First-principles data

* MoSeS [Pmma, #51]: DFT-r2SCAN total magnetic moment 0.00 μB per formula unit
* pekovite (SrSi2B2O8): r²SCAN+rVV10 total magnetic moment 0.00 μB per formula unit
* Ca4Fe9O17 [P1, #1]: r²SCAN+U (remark: the magnetic order is undecided) total magnetic moment 0.00 μB per formula unit
* V2Fe [I4/mmm]: DFT-r2SCAN total magnetic moment 0.00 μB per formula unit
* Ba2GdInSe5 [Cmc21]: rev-vdW-DF2 (remark: in its own antiferromagnetic order) total magnetic moment 0.00 μB per formula unit
* Zn15SnTe16 [I-43m, #217]: r²SCAN+rVV10 total magnetic moment 0.00 μB per formula unit
* Cs2Zn5Te6 [P-4m2, #115]: r²SCAN+rVV10 total magnetic moment 0.00 μB per formula unit
* LaTiGe3 [P63/mmc, #194]: DFT-r2SCAN total magnetic moment 0.00 μB per formula unit
* W3O8 [P-1, #2]: r²SCAN+U (remark: the magnetic order is undecided) total magnetic moment 0.00 μB per formula unit
* CrS [P63/mmc, #194]: DFT-r2SCAN total magnetic moment 0.00 μB per formula unit
* MnAl2O4 spinel [Fd-3m]: SCAN (remark: not the ground state) total magnetic moment 5.00 μB per formula unit
* FeCoNi6 [Cmcm, #63]: DFT-r2SCAN (remark: another spin order may be lower) total magnetic moment 9.36 μB per formula unit